r2SCAN+rVV10 run on EuSn2I6 [R-3m] finished: volume of the conventional unit cell (hexagonal axes) = 1124 Å³, number of formula units Z = 3, volume per atom = 41.62 Å³
PBEsol run on HfNb2N3 [P-3m1] finished: volume of the conventional unit cell (Z = 1) = 64.54 Å³